formula & symmetry & system & theory & remark & result \\
\hline
Fr₃LuF₆ & I4/m & - & DFT (r2SCAN) & - & in-plane (ab) hole effective mass 22 mₑ; mh* (∥ c) 17 mₑ \\
Ba₂ScInS₅ & Cmc2₁ & - & r2SCAN+rVV10 and r2SCAN & - & highest electromechanical coupling k² in the thickness-shear mode 0.5 %; highest e31,f under substrate clamping 0.15 C/m2; highest piezoelectric harvester figure of merit 0.22 GPa \\
wurtzite zinc oxide & P6₃mc & nitrogen replacing oxygen neighboring hydrogen at an interstitial site (N_O–Hᵢ) & hybrid DFT (HSE06) & N_O–H_i(+4) may not be converged & spin magnetic moment in the +4 charge state 0 μB \\
BaIr₂P₂ & I4/mmm & - & PBEsol + spin-orbit coupling & - & electron-phonon resistivity at 300 K 41.0 μΩ·cm \\
Ba₃Zn₂In₃ & C2/m & - & DFT (r2SCAN) & - & electronic density of states at the Fermi level N(EF) 0.51 per eV per atom \\
TaV₂AuN & P4/mmm & - & DFT (r2SCAN) & - & small-sphere absorption in water over the 400–700 nm range 12 μm²/μm³; small-sphere absorption in water over the 700–1350 nm range 4.1 μm²/μm³ \\
K₂CaIBr₃ & Cm & - & DFT (r2SCAN) & - & mean atomic volume 35.2 Å³ per atom \\
triclinic Fe₃Al₂Si₃ (001) covered by tetragonal Ca₄As₂O (001) & - & - & r2SCAN+rVV10 with HSE06 band edges & - & valence band offset ΔEv (positive if lower in the substrate) -0.29 eV; conduction band offset ΔEc (positive if lower in the substrate) 0.57 eV \\
Mn₂VO₆ & P4₂/mnm & at 300 kelvin & r2SCAN+U & - & a-axis phonon thermal conductivity κph 22 W m-1 K-1; lattice thermal conductivity along the b axis 22 W m-1 K-1; lattice thermal conductivity along [001] 38 W m-1 K-1 \\
karrooite (MgTi2O5) & Cmcm & -1.6% biaxial strain in the (010) plane & GFN1-xTB (tight binding) & doubtful & conduction-band effective mass 2.20 mₑ \\
LiLaMg2 & Fm-3m & - & DFT (r2SCAN) & - & mean atomic volume 26.7 Å³ per atom \\
AgZn₂AlS₄ & I-42m & ytterbium replacing silver (Yb_Ag) & hybrid DFT (HSE06) & - & (2+/1+) thermodynamic transition level above the valence band edge 0.28 eV; (2+/1+) thermodynamic transition level below the conduction band edge 2.81 eV; (1+/0) thermodynamic transition level above the valence band edge 3.04 eV; (1+/0) thermodynamic transition level below the conduction band edge 0.04 eV \\
Li2BaCaP2 & P-3m1 & - & r2SCAN shifted to the HSE06 gap & - & calculated absorption threshold measured from the band-gap energy 0.39 eV; lowest photon energy with direct absorption coefficient α_dir ≥ 10 μm⁻¹ 2.35 eV; direct absorption coefficient at 589 nm 3.3 per μm; theoretical maximum power conversion efficiency of a 0.5 μm thick solar cell from direct absorption 19.7 % \\
Cs₂KNpCl₆ & R-3m & - & r2SCAN+U & - & n(Cs 5p) per atom summed over filled states 6.0; occupied Cs 5p band centre relative to the VBM -8.70 eV; n(K 3p) per atom summed over filled states 6.0; occupied K 3p band centre relative to the VBM -13.13 eV; n(Np 6d) per atom summed over filled states 1.7; n(Np 5f) per atom summed over filled states 4.2 \\
Sr₂CaAu₄Al₃ & P-4m2 & - & DFT (r2SCAN) & - & product of resistivity and electron mean free path along the least favourable axis 38.2 ×10⁻¹⁶ Ω m² \\
SrAcFeTaO₆ & P-1 & - & r2SCAN+U & - & largest site-resolved magnetic moment 3.46 μB; net magnetization 0.00 T; energetic preference for ferromagnetism over the lowest-lying alternative ordering -5.3 meV per magnetic atom \\